Calculated properties

- LaMn6Sn4Ge2 [P6/mmm]: r2SCAN meta-GGA volume 19.4 Å³ per atom
- ZnCoO3 [C2/c], at 600 K: r2SCAN+U median free path (heat carriers) 47 nm, median speed (heat carriers) 3.4 km/s, median lifetime (heat carriers) 12 ps